Task: estimate the r2SCAN meta-GGA result for Li2PbSn [I4/mmm, no. 139].
Answer: unit cell volume (Z = 2) 174.6 Å³

Task: estimate the r²SCAN+rVV10 result for TaNiSi2 [Cmcm, no. 63].
Answer: volume of the conventional unit cell 216.4 Å³ and number of formula units Z 4

Q: What does r²SCAN+U give for FeAsO4·H2O [C2/c, no. 15]?
A: The volume of the conventional unit cell (Z = 4) is 378.0 Å³ and the volume per atom is 10.50 Å³.

Q: What does WC give for W3MoO12 [I4mm, no. 107]?
A: The unit cell volume is 445.5 Å³ and the number of formula units Z is 2.

Task: estimate the r2SCAN meta-GGA result for CsCrTe2 [R-3m, no. 166].
Answer: unit-cell volume (hexagonal axes, 12 atoms) 395.3 Å³

Task: estimate the r²SCAN-L result for Rh2CuV [Fm-3m].
Answer: volume of the unit cell (16 atoms) 211.5 Å³

Q: What does r2SCAN meta-GGA give for Pb2NdAl3O8 [Pn-3m, no. 224]?
A: The unit cell volume is 870.2 Å³, the number of formula units Z is 4 and the volume per atom is 15.54 Å³.

Task: estimate the r2SCAN meta-GGA result for Pd5Au4Bi [P4/mmm, no. 123].
Answer: unit cell volume 171.3 Å³ and number of formula units Z 1

Task: estimate the r²SCAN+D4 result for As3Se4 [R-3m].
Answer: volume of the unit cell (hexagonal axes) 479.4 Å³ and number of atoms in the cell 21

Q: What does DFT-LDA give for GeSiS2Se2 [C2, no. 5]?
A: The volume of the conventional unit cell is 278.6 Å³ and the number of formula units Z is 2.

Task: estimate the r2SCAN meta-GGA result for Na2Mg2AsBi [P4mm, no. 99].
Answer: volume of the unit cell (6 atoms) 154.1 Å³

Task: estimate the r2SCAN meta-GGA result for monoclinic CaSi2O5.
Answer: volume of the conventional unit cell (32 atoms) 321.3 Å³

Task: estimate the r2SCAN meta-GGA result for LuNi3Rh3As4 [P-6m2].
Answer: cell volume (Z = 1) 158.6 Å³ and volume per atom 14.42 Å³

Q: What does r2SCAN meta-GGA give for LiSrCuO2 [P2/c]?
A: The unit-cell volume is 133.1 Å³ and the number of formula units Z is 2.

Task: estimate the r2SCAN meta-GGA result for ordered CaCu2Sn0.5Ge1.5 [P-4m2, no. 115].
Answer: volume of the conventional unit cell (10 atoms) 181.5 Å³

Task: estimate the HSE06 hybrid DFT result for MoNb2Si3Ge3 [C2].
Answer: volume of the unit cell (18 atoms) 266.2 Å³ and volume per atom 14.79 Å³

Q: What does PET-OMat-S (machine-learned potential) give for MnIn12 [Im-3, no. 204]?
A: The conventional cell volume is 678.2 Å³, the number of atoms in the cell is 26 and the volume per atom is 26.09 Å³.

Q: What does r2SCAN meta-GGA give for IrCu2Al3 [Fmm2, no. 42]?
A: The cell volume (Z = 4) is 328.7 Å³.

Q: What does DFT (PBE) give for B2 ScPt [Pm-3m, no. 221]?
A: The unit cell volume (Z = 1) is 36.04 Å³ and the volume per atom is 18.02 Å³.

Q: What does HSEsol give for KPb2Cl5 [P21/c] (remark: it relaxed far from the starting structure)?
A: The volume of the unit cell is 859.8 Å³ and the number of atoms in the cell is 32.

Task: estimate the PET-OMat-S (machine-learned potential) result for MoZn8 [I4/mmm, no. 139].
Answer: volume of the unit cell 265.4 Å³ and number of formula units Z 2

Task: estimate the r²SCAN+U+rVV10 result for NaNi2AlO6 [P2/m, no. 10].
Answer: unit cell volume 441.6 Å³ and number of atoms in the cell 40

Q: What does r²SCAN+rVV10 give for Hg2OS [P1, no. 1]?
A: The cell volume (80 atoms) is 1638 Å³.

Task: estimate the r2SCAN meta-GGA result for Na3Rh2US6 [C2/m, no. 12].
Answer: unit cell volume 459.8 Å³, number of formula units Z 2 and volume per atom 19.16 Å³